Calculated properties

* La5Ru3Al2 [I213]: r²SCAN unit cell volume 985.6 Å³, number of atoms in the cell 40
* Zn2SeTe [P-4m2]: PBE+D3(BJ) unit cell volume 102.5 Å³, number of formula units Z 1, volume per atom 25.61 Å³
* CrMo8 [I4/mmm, #139]: PET-OMat-S (machine-learned potential) unit cell volume 276.5 Å³, number of formula units Z 2
* Mn4BaKP4 [Cmmm, #65]: r²SCAN unit cell volume 420.4 Å³, number of atoms in the cell 20
* ZrNi2B2 [I4/mmm]: rMS-RPBEl unit cell volume (Z = 2) 103.3 Å³
* Pu2HCl3 [C2/m, #12]: r²SCAN unit cell volume 585.6 Å³, number of atoms in the cell 24
* ZnHgS2 [Pmn2_1, #31]: HSE06 unit cell volume 181.8 Å³, number of formula units Z 2
* Eu2CdBi2 [Cmc21]: PBEsol unit cell volume (Z = 4) 622.0 Å³